Simulation summary

DFT-PBEsol run on nickel monoaluminide (NiAl) (P4/mmm), at the lattice parameters of NiZn finished: net spin moment = 0.00 μ_B/atom
DFT-r2SCAN run on CoHfGeTe2 (P4/nmm) (remark: the magnetic order is undecided) finished: net spin moment = 0.39 μ_B/atom
DFT-r2SCAN run on ScFe5Sn2C2 (I4/mmm) (remark: not the ground state) finished: net spin moment = 1.20 μ_B/atom
DFT-r2SCAN run on Rb2CrHfO4 (P2/m) finished: net spin moment = 0.00 μ_B/atom
DFT-PBE run on L10 CrPt finished: net spin moment = 1.50 μ_B/atom
DFT-r2SCAN run on KGaAl (P4/nmm) finished: net spin moment = 0.00 μ_B/atom
DFT-r2SCAN run on ScNbGe (Pnma) (remark: the magnetic order is undecided) finished: net spin moment = 0.19 μ_B/atom
DFT-PBE run on NbV2 (Fd-3m) finished: net spin moment = 0.00 μ_B/atom
rev-vdW-DF2 run on Pb2HgO2Cl2 (C2/m) finished: net spin moment = 0.00 μ_B/atom
DFT-PBE run on LiLuIrSb (F-43m) finished: net spin moment = 0.00 μ_B/atom
r²SCAN+rVV10 run on Sr2ThP2 (R-3m) finished: net spin moment = 0.00 μ_B/atom
DFT-r2SCAN run on K4MnO4I (P3m1) finished: net spin moment = 0.00 μ_B/atom
DFT-r2SCAN run on CsBr2F (P2/m) finished: net spin moment = 0.00 μ_B/atom
r²SCANh run on Li2SnCl6 (P-31m) finished: net spin moment = 0.00 μ_B/atom
DFT-r2SCAN run on LuHf2CN (P3m1) finished: net spin moment = 0.08 μ_B/atom
HSEsol run on Cs2KSb (F-43m) finished: net spin moment = 0.00 μ_B/atom
r²SCAN+U run on Cs3Ni2AsO2(AsO4)2 (P1) finished: net spin moment = 0.00 μ_B/atom
r²SCAN+rVV10 run on Lu2NCl2 (P-3m1) finished: net spin moment = 0.00 μ_B/atom
DFT-r2SCAN run on UPd2Ga (Pnma) finished: net spin moment = 0.00 μ_B/atom
DFT-PBE run on elpasolite K2NaScF6 (Fm-3m) finished: net spin moment = 0.00 μ_B/atom
DFT-PBE run on Th2RuTe (P63/mmc) finished: net spin moment = 0.00 μ_B/atom
DFT-r2SCAN run on Pb2OIF (Cmme) finished: net spin moment = 0.00 μ_B/atom
DFT-r2SCAN run on NaCuSe (P4/nmm) finished: net spin moment = 0.00 μ_B/atom
DFT-HSE06 run on K2(ClF4)(HF2) (P4/mbm) finished: net spin moment = 0.00 μ_B/atom
PBE0 run on perovskite potassium vanadium trifluoride finished: net spin moment = 0.00 μ_B/atom
DFT-r2SCAN run on NaMgPS4 (I-4) finished: net spin moment = 0.00 μ_B/atom
r²SCAN+rVV10 run on Pt2GeSiTe2 (Cm) finished: net spin moment = 0.00 μ_B/atom
DFT-r2SCAN run on AcB6 (P6/mmm) finished: net spin moment = 0.00 μ_B/atom
DFT-r2SCAN run on monoclinic double perovskite Pb2NiOsO6 (remark: the magnetic order is undecided) finished: net spin moment = 0.00 μ_B/atom
DFT-r2SCAN run on BaTaO3 (Pm-3m) finished: net spin moment = 0.00 μ_B/atom
DFT-PBE run on VRhP (Pnma) finished: net spin moment = 0.00 μ_B/atom
r²SCANh run on RbAuO2 (Cmcm) finished: net spin moment = 0.00 μ_B/atom